DFT results

Q: What does DFT-r2SCAN give for LiTe2Y (P4/mmm)?
A: The crystallographic density Dx is 5.068 g/cm³, the average distance from each atom to its closest neighbor is 2.997 angstrom, the unit-cell edge length a is 4.380 angstrom, the lattice parameter c is 5.995 angstrom and the avg. NN distance at the Te site (6 neighbors) is 3.064 angstrom.